cubic indium monophosphide (space group F-43m, #216), interstitial phosphorus (P_i); the study of a defect in DD-RSH-CAM (with r2SCAN+rVV10's lattice and size correction); DD-RSH-CAM donor transition level below the conduction band minimum: 0.53 eV; acceptor charge transition level (CTL) of the defect above E_V in DD-RSH-CAM: 1.45 eV; min(E_T − E_V, E_C − E_T) for the deepest defect level in DD-RSH-CAM: 0.53 eV
orthorhombic K2MgZnAs2 (space group Ibam, #72), arsenic-site vacancy (V_As); the study of a defect in DD-RSH-CAM (with r2SCAN+rVV10's lattice and size correction); DD-RSH-CAM donor transition level below the conduction band minimum: 0.27 eV; depth of the deepest As vacancy level from the nearest band edge (DD-RSH-CAM): 0.45 eV